{"formula": "MgNi4As3", "sg": "Imm2", "xc": "r2SCAN+rVV10", "unit cell volume (16 atoms) [Å³]": 224.6}
{"formula": "orthorhombic MnAl5", "sg": "Amm2, No. 38", "xc": "PET-OMat-S (machine-learned potential)", "conventional cell volume [Å³]": 173.3, "number of formula units Z": 2}
{"formula": "tetragonal CrPdAu2", "sg": "P4/mmm, No. 123", "xc": "DFT-PBEsol", "volume of the conventional unit cell [Å³]": 62.50, "number of formula units Z": 1}
{"formula": "rhombohedral MnVO3", "sg": "R-3, No. 148", "xc": "PET-OMat-S (machine-learned potential)", "unit cell volume (hexagonal axes, Z = 6) [Å³]": 333.2, "volume per atom [Å³]": 11.11}
{"formula": "CaBePH", "sg": "P3m1", "xc": "PET-OMAD-S (machine-learned potential)", "cell volume [Å³]": 52.39, "number of formula units Z": 1}
{"formula": "LiMn3O2F3", "sg": "C2", "xc": "r2SCAN+U", "unit cell volume [Å³]": 430.6, "number of formula units Z": 4}
{"formula": "monoclinic B12O17Cl2", "sg": "C2, No. 5", "xc": "r2SCAN+rVV10", "cell volume [Å³]": 683.9, "number of atoms in the cell": 62}
{"formula": "monoclinic Ba24FeSn7O40", "sg": "C2, No. 5", "xc": "r2SCANh", "cell volume [Å³]": 2719, "number of formula units Z": 2}
{"formula": "NiMn2VO6", "sg": "R3", "xc": "r2SCAN+rVV10", "cell volume V (hexagonal axes, 30 atoms) [Å³]": 289.2}
{"formula": "monoclinic CuCdZn2O4", "sg": "Pm, No. 6", "xc": "MACE-MPA-0 (machine-learned potential)", "volume of the conventional unit cell [Å³]": 106.1, "number of formula units Z": 1}
{"formula": "hexagonal Ti2RhPtAl2", "sg": "P-6m2, No. 187", "xc": "hybrid DFT (HSE06)", "cell volume (6 atoms) [Å³]": 88.85}
{"formula": "monoclinic LaZnSi2", "sg": "P21/m, No. 11", "xc": "BEEF-vdW", "volume of the unit cell [Å³]": 161.6, "number of formula units Z": 2}